{"formula": "LaAg3Al", "sg": "#107", "xc": "r²SCAN", "ε_2^inter(3 eV)": 5.1, "ε_2^inter(5 eV)": 7.0}
{"formula": "LaCu2Zn2", "sg": "#139", "xc": "r²SCAN", "ε_2^inter(3 eV)": 7.7, "ε_2^inter(5 eV)": 5.4}